Simulation summary

Ta<sub>3</sub>Ru<sub>2</sub> in P4/mmm was studied in r²SCAN, where its position of the reflectivity dip equals 600 nm and its reflectance R(λ<sub>dip</sub>) equals 50 %.